Calculated properties

1. cubic Cu24Ta7NbSe32 (P-43m, no. 215): r²SCANh volume of the unit cell 1470 Å³, number of formula units Z 1
2. monoclinic C6H6N2O (P2_1/c, no. 14): r²SCAN+rVV10 volume of the unit cell 532.2 Å³, number of atoms in the cell 60
3. 2H-gallium(III) phosphide: optB88-vdW volume of the unit cell (4 atoms) 84.25 Å³
4. TiV4Mo (F-43m): PET-OMAD-S (machine-learned potential) volume of the unit cell (Z = 4) 335.9 Å³
5. hexagonal TaNb5C6 (P-6, no. 174): SevenNet-0 (machine-learned potential) volume of the unit cell (12 atoms) 148.1 Å³
6. tetragonal Nb2SiC (P4/mmm, no. 123): MACE-MPA-0 (machine-learned potential) volume of the unit cell 55.90 Å³, number of formula units Z 1
7. cubic Ca2ZnSn (Fm-3m, no. 225): AM05 volume of the unit cell (Z = 4) 412.8 Å³
8. rhombohedral Nb3Mo3CuAl (R3, no. 146): MACE-MPA-0 (machine-learned potential) volume of the unit cell (hexagonal axes, Z = 3) 385.7 Å³
9. tetragonal ZrPd2Au (I4/mmm, no. 139): EAM (force field) volume of the unit cell 142.3 Å³, number of formula units Z 2
10. monoclinic copper(II) tetracyanidoborate (C2/m, no. 12): r²SCAN+rVV10 volume of the unit cell 558.6 Å³, number of atoms in the cell 38
11. monoclinic HgSbO2I (P2_1/m, no. 11): PBEsol volume of the unit cell 227.5 Å³, number of atoms in the cell 10, volume per atom 22.75 Å³
12. tetragonal Pr5Sb2Te2 (P4/nmm, no. 129): r²SCAN+rVV10 volume of the unit cell (Z = 4) 1166 Å³, volume per atom 32.39 Å³
13. monoclinic EuGaF5 (P2_1, no. 4): r²SCAN+rVV10 volume of the unit cell 171.4 Å³, number of formula units Z 2
14. cubic Au4In7Sb (P-43m, no. 215): r2SCAN volume of the unit cell (Z = 1) 289.1 Å³, volume per atom 24.09 Å³
15. tetragonal CaTiPt2Sn (I-4m2, no. 119): HSE06 volume of the unit cell 205.9 Å³, number of atoms in the cell 10
16. monoclinic Mg4V3O7 (C2/m, no. 12): r²SCAN+U volume of the unit cell 538.7 Å³, number of formula units Z 4, volume per atom 9.620 Å³